First-principles data

compound	symmetry	system	experiment	method	remark	result
Mo2FePt	Pmmm	-	-	r²SCAN	-	largest spin moment within a sphere 2.50 μB
FrCuThS3	Cmcm	-	-	r²SCAN+rVV10	-	mean electron mass 1.00 electron masses
ZnInGaO4	Cmcm	-	-	r²SCAN+SOC	-	undoped Seebeck coefficient (a, 900 K) -442 μV/K; undoped Seebeck coefficient (b, 900 K) -900 μV/K; undoped Seebeck coefficient (c, 900 K) -846 μV/K
CaAl2As2O7	R32	-	-	r²SCAN	-	depth of the self-trapped electron's level 2.97 eV; electron self-trapping energy 0.96 eV
NbRhP2	Pnma	-	-	r²SCAN	-	elastic constant (C11) 326 GPa; elastic constant (C12) 121 GPa; elastic constant (C13) 104 GPa; elastic constant (C22) 358 GPa; elastic constant (C23) 150 GPa; elastic constant (C33) 338 GPa
ZnIn2SnP4	I-42m	-	-	SOGGA11	-	mean electron mass 0.05 electron masses
Ba2DySbO6	Fm-3m	Mg-for-Dy substitution, defect formation energy minimized over growth conditions	-	r²SCAN with HSE06 band edges	-	formation energy with Fermi level in mid gap -1.06 eV
ZnMoO4	C2/c	-	ZnMoO4 (P-1): density 4.34 g/cm³	r²SCAN+rVV10	-	shear modulus 36.4 GPa; Young's modulus 92.1 GPa; Poisson ratio 0.27; density 5.34 g/cm³; hydrostatic bulk modulus 41.5 GPa; universal anisotropy index 3.1
TaNbCrFe	F-43m	-	-	r²SCAN	-	states at the Fermi level 0.39 per eV per atom
NdCrO4	I41/amd	-	-	r²SCAN+U	4f levels left out	energy above hull 0.0 meV/atom; density 5.02 g/cm³; net moment without 4f moments 0.00 μB per formula unit
Mg6HfS8	Fm-3m	calculated at 600 K	-	r²SCAN	-	cubic forces at classical thermal displacements percent of harmonic 25; four phonon percent of heat carrying phonons scattering 16; tunnelling percent of conductivity 32
amorphous tin gallium tungsten oxide (Sn0.6Ga0.31W0.09O1.935)	-	-	-	r²SCAN+rVV10	a learned potential made the glass	density 6.367 g/cm³; Young's modulus 122.932 GPa; mean coordination of the cations 5.488; mean bond length 2.004 Å; formation energy -1.857 eV/atom
La2Pt15Au2	R-3m	-	-	r²SCAN	-	interband ε2 (0.5 eV) 150; interband ε2 (0.75 eV) 62; interband ε2 (1 eV) 45; interband ε2 (1.25 eV) 39; interband ε2 (1.5 eV) 29; interband ε2 (2 eV) 21
Zr4CoNi3	Pmm2	-	-	r²SCAN	-	shear modulus 34.4 GPa; Young's modulus 95.6 GPa; Poisson ratio 0.39; density 7.57 g/cm³; hydrostatic bulk modulus 142 GPa; universal anisotropy index 5.9
KAgZnSe2	Cmme	-	-	r²SCAN+rVV10	-	field gradient Vzz (Zn) -1.48 ×10²¹ V/m²; field gradient's asymmetry (Zn) 0.85; quadrupole coupling size (Zn) 4.37 MHz; highest NQR line (Zn) 1.18 MHz; field gradient Vzz (Se) 7.00 ×10²¹ V/m²; field gradient's asymmetry (Se) 0.79
GaTa(PO4)2(SO4)	Cc	-	-	r²SCAN	-	mean electron mass 4.50 electron masses
CoNi2Al4	R-3m	-	-	r²SCAN	-	energy of formation -0.61 eV per atom
Y4PtTe2S	P2/m	-	-	r²SCAN+rVV10	-	resistivity times mean free path along worst axis 43.1 ×10⁻¹⁶ Ω m²
PrTaO4	P21/c	-	-	HSE	4f levels left out	calculated least direct gap 5.30 eV; calculated band gap with spin-orbit coupling 5.12 eV
Pd3Au2Bi	P-3m1	-	-	r²SCAN	-	field gradient Vzz (Bi) 2.46 ×10²¹ V/m²; field gradient's asymmetry (Bi) 0.00; quadrupole coupling size (Bi) 25.1 MHz; highest NQR line (Bi) 4.19 MHz
TlTaS3	Pnma	Tl interstitial, defect formation energy minimized over growth conditions	-	r²SCAN with HSE06 band edges	-	formation energy with Fermi level at valence band top (charge +1) 0.67 eV
PdGaF6	P-1	-	-	r²SCAN	-	elastic constant (C24) -26.8 GPa; elastic constant (C25) 10.9 GPa; elastic constant (C26) -5.1 GPa; elastic constant (C34) 5.7 GPa; elastic constant (C35) -6.0 GPa; elastic constant (C36) -6.1 GPa
Sc3PdSe	Cmcm	-	-	r²SCAN	-	states at the Fermi level per eV per atom of its element (Sc 3d) 0.81; states at the Fermi level per eV per atom of its element (Pd 4d) 0.086; states at the Fermi level per eV per atom of its element (Se 4p) 0.029
Dy4Co3Ga16	P4/mmm	-	-	r²SCAN	-	mean Bader charge (Dy) 1.41 e; mean Bader charge (Co) -0.54 e; mean Bader charge (Ga) -0.25 e